Computed values

r²SCAN predicts that tetragonal Sc$_3$AuAl$_2$ [No. 123] has a C$_{11}$ of 113 GPa, a C$_{12}$ of 88.4 GPa, a C$_{13}$ of 74.5 GPa, a C$_{33}$ of 116 GPa, a C$_{44}$ of 72.3 GPa and a C$_{66}$ of 71.3 GPa. r²SCAN predicts that tetragonal Hf$_3$Au$_4$Sn$_4$ [No. 121] has an energy above the hull (EAH) of 0.0 meV/atom, a cohesive energy E$_c$ of 4.60 eV per atom, a density of 11.32 g/cm^3 and a formation enthalpy with spin-orbit coupling of -0.470 eV per atom.